First-principles data

Calculations on tetragonal Pd2SrGe2 (space group I4/mmm, no. 139) with DFT-PBEsol yield a volume of the conventional unit cell (Z = 2) of 194.7 Å³. Calculations on tetragonal ZnPtTi (space group P4/nmm, no. 129) with N12 yield a unit cell volume (Z = 2) of 92.51 Å³. Calculations on zincblende germanium carbide with DFT-PBE yield a unit-cell volume of 97.66 Å³ and a number of formula units Z of 4. With DFT (LDA), we obtain for Cd2SnGeO6 (space group R3) a unit-cell volume (hexagonal axes) of 355.8 Å³ and a number of formula units Z of 3. Calculations on trigonal Al3CuAg (space group P-3m1, no. 164) with DFT-r2SCAN yield a cell volume (Z = 2) of 161.1 Å³. With DFT (LDA), we obtain for PbGe3 (space group P-4m2) a unit cell volume (4 atoms) of 106.9 Å³ and a volume per atom of 26.72 Å³. With PET-OMAD-S (machine-learned potential), we obtain for trigonal In8AsP3Sb4 (space group P3m1, no. 156) a unit-cell volume of 482.5 Å³ and a number of formula units Z of 1. Calculations on triclinic U3O10H2 (space group P-1, no. 2) with DFT-r2SCAN yield a conventional cell volume of 216.6 Å³ and a number of formula units Z of 1. With r2SCANh, we obtain for tetragonal HgAg2SiS4 (space group I-42m, no. 121) a conventional cell volume (Z = 2) of 357.4 Å³. With DFT-r2SCAN, we obtain for UGeTe (space group P21/m) a cell volume V of 313.9 Å³ and a number of formula units Z of 4. Calculations on trigonal V2CrLiS4 (space group P3m1, no. 156) with DFT-r2SCAN yield a unit cell volume of 126.2 Å³ and a number of formula units Z of 1. Calculations on rhombohedral calcium chloride (CaCl2) (space group R-3m, no. 166) with rVV10 yield a unit cell volume (hexagonal axes, Z = 6) of 492.6 Å³. Calculations on monoclinic Zn2O2F4 (space group C2/m, no. 12) with r2SCAN+rVV10 yield a volume of the unit cell (Z = 2) of 201.8 Å³ and a volume per atom of 12.61 Å³. Calculations on monoclinic AlGa2ScO6 (space group Cm, no. 8) with DFT-PBE yield a cell volume V of 223.4 Å³ and a number of atoms in the cell of 20. With DFT-PBEsol, we obtain for 2H AlCu3 martensite a unit cell volume (Z = 2) of 95.20 Å³. Calculations on tetragonal Cd3MgS4 (space group I-42m, no. 121) with OFR2 yield a conventional cell volume of 387.2 Å³ and a number of formula units Z of 2. With DFT-r2SCAN, we obtain for tetragonal Co2ZrHf2 (space group P4/mbm, no. 127) a volume of the conventional unit cell (10 atoms) of 172.8 Å³. Calculations on monoclinic V2HfLi2O5 (space group C2/m, no. 12) with DFT-r2SCAN yield a unit cell volume (Z = 2) of 191.2 Å³. With r2SCAN+SOC, we obtain for monoclinic SnCd2Cs2Te4 (space group C2/m, no. 12) a volume of the unit cell (18 atoms) of 700.7 Å³ and a volume per atom of 38.93 Å³. Calculations on tetragonal SnIn2AgAu2 (space group P-4m2, no. 115) with DFT-HSE06 yield a volume of the conventional unit cell of 140.0 Å³ and a number of formula units Z of 1. Calculations on monoclinic AlGa2InP2As2 (space group Cm, no. 8) with DFT-HSE06 yield a unit cell volume of 366.5 Å³ and a number of atoms in the cell of 16. With rev-vdW-DF2, we obtain for monoclinic TiHfSSe2Te (space group Pm, no. 6) a unit cell volume (6 atoms) of 145.2 Å³ and a volume per atom of 24.20 Å³. Calculations on Cs2YReN4 (space group P21/m) with DFT-r2SCAN yield a volume of the conventional unit cell of 342.4 Å³, a number of formula units Z of 2 and a volume per atom of 21.40 Å³. Calculations on trigonal Ga3InSb2As2 (space group P3m1, no. 156) with SG4 yield a unit-cell volume of 214.9 Å³, a number of formula units Z of 1 and a volume per atom of 26.86 Å³. Calculations on tetragonal Al6PtBa (space group P4/mmm, no. 123) with PET-OMAD-S (machine-learned potential) yield a volume of the unit cell of 163.1 Å³ and a number of atoms in the cell of 8. Calculations on orthorhombic TiW2HfO8 (space group Immm, no. 71) with DFT-PBEsol yield a unit cell volume of 269.0 Å³ and a number of formula units Z of 2. With DFT-r2SCAN, we obtain for orthorhombic W3B4 (space group Immm, no. 71) a volume of the conventional unit cell (14 atoms) of 135.3 Å³. With SG4, we obtain for tetragonal Cd5STe4 (space group I-4, no. 82) a volume of the unit cell (20 atoms) of 641.5 Å³. Calculations on monoclinic HgLiI3 (space group C2/m, no. 12) with PET-OMat-S+D3(BJ) (machine-learned potential) yield a cell volume V (20 atoms) of 710.1 Å³. With HSE06+D3, we obtain for orthorhombic CaAl2Si2O7(OH)2·H2O (space group Cmcm, no. 63) a cell volume V (76 atoms) of 661.2 Å³ and a volume per atom of 8.700 Å³. With EAM (force field), we obtain for B2 WMo (space group Pm-3m, no. 221) a unit cell volume (2 atoms) of 31.80 Å³ and a volume per atom of 15.90 Å³. Calculations on Ga4Sb3Bi (space group Pmm2) with MACE-MPA-0 (machine-learned potential) yield a cell volume V of 244.3 Å³ and a number of atoms in the cell of 8.